Calculated properties

* orthorhombic InGa$_3$As$_2$Sb$_2$ in Amm2, No. 38: PET-MAD-S 1.6 (machine-learned potential) formation energy -0.29 eV/atom
* cubic RbMgBO$_3$ in P2$_1$3, No. 198: DFT-r2SCAN formation energy -2.62 eV/atom
* rhombohedral SrYAlGa$_3$ in R3m, No. 160: DFT-HSE06 formation energy -0.47 eV/atom
* orthorhombic NaPt$_3$O$_6$ in Cmmm, No. 65: DFT-r2SCAN formation energy -0.86 eV/atom
* monoclinic Mg$_2$Zn$_2$Se$_3$Te in Cm, No. 8: PET-OMAD-S (machine-learned potential) formation energy -0.86 eV/atom
* trigonal LaNiIO$_6$ in P312, No. 149: DFT-r2SCAN formation energy -1.60 eV/atom
* orthorhombic Ga$_4$Al$_3$P$_4$As$_3$ in Imm2, No. 44: DFT-PBEsol formation energy -0.43 eV/atom
* monoclinic CdZnGeO$_3$ in P2$_1$/c, No. 14: DFT-r2SCAN formation energy -1.35 eV/atom
* monoclinic InGa$_4$Al in C2/m, No. 12: PET-OMAD-S (machine-learned potential) formation energy 0.06 eV/atom
* rhombohedral Sc$_2$GeSe$_4$ in R$\bar{3}$m, No. 166: r2SCAN+D3(BJ) formation energy -0.75 eV/atom
* Nb3HfV2GeSi2 in Amm2: DFT-PBEsol formation energy -0.52 eV/atom
* monoclinic In$_3$Al$_{13}$S$_{21}$ in Cm, No. 8: DFT-r2SCAN formation energy -1.16 eV/atom
* monoclinic CsAuO$_2$ in C2/m, No. 12: r2SCAN+rVV10 (remark: doubtful: it relaxed to a cell whose proportions differ from the given one's by over 8%) formation energy -0.85 eV/atom
* MoPAs in Cmc21: DFT (LDA) formation energy -0.50 eV/atom
* rhombohedral TiPt$_2$Al$_4$ in R$\bar{3}$m, No. 166: TM (remark: doubtful: it includes the strain energy of another functional's geometry) formation energy -0.78 eV/atom
* Y7CoIrTe2 in Cm: DFT (LDA) (remark: doubtful: it includes the strain energy of another functional's geometry) formation energy -0.76 eV/atom
* orthorhombic Fe$_{11}$Si in Cmmm, No. 65: SevenNet-0 (machine-learned potential) formation energy -0.11 eV/atom
* CSe2 in R-3c: vdW-DF-C09 (remark: doubtful: it includes the strain energy of another functional's geometry) formation energy 0.86 eV/atom
* tetragonal MgZnSi in P4$_2$/mmc, No. 131, superlattice period 1 + 1: DFT-PBEsol formation energy 0.00 eV/atom
* cubic NiRh$_7$ in Fm$\bar{3}$m, No. 225: DFT-r2SCAN formation energy 0.02 eV/atom
* tetragonal RhPt$_6$Cu in P4/mmm, No. 123: DFT-r2SCAN formation energy -0.08 eV/atom
* monoclinic Sn$_2$Si$_5$Ge in Pm, No. 6: DFT-HSE06 formation energy 0.14 eV/atom
* Ag2CaPbCl6 in R3: vdW-DF3-opt1 formation energy -1.39 eV/atom
* HgAuS in C2/m: DFT-r2SCAN formation energy -0.16 eV/atom
* rhombohedral In$_3$Se$_2$ in R$\bar{3}$m, No. 166: r2SCAN+rVV10 formation energy -0.39 eV/atom
* orthorhombic InAlSe$_2$ in Pnma, No. 62: r2SCAN+rVV10 formation energy -0.76 eV/atom
* trigonal Sn$_3$S$_5$Se in P3m1, No. 156: TM (remark: doubtful: it includes the strain energy of another functional's geometry) formation energy -0.28 eV/atom
* MoO$_3$-II: r2SCAN+D4 formation energy -2.07 eV/atom [observed: MoO3 (orthorhombic MoO3 type, Pnma): formation enthalpy -180.3 kcal/mol (298 K)]
* monoclinic Zn$_2$As$_2$O$_7$ in C2/c, No. 15: r2SCAN+rVV10 formation energy -1.52 eV/atom
* monoclinic C$_3$H$_7$N$_4$Cl in C2/c, No. 15: r2SCAN+rVV10 formation energy -0.10 eV/atom
* monoclinic PtPd$_3$As in C2/m, No. 12: PET-MAD-S 1.6 (machine-learned potential) formation energy -0.28 eV/atom
* cubic Ca$_3$MgAl in Pm$\bar{3}$m, No. 221: DFT-r2SCAN formation energy -0.10 eV/atom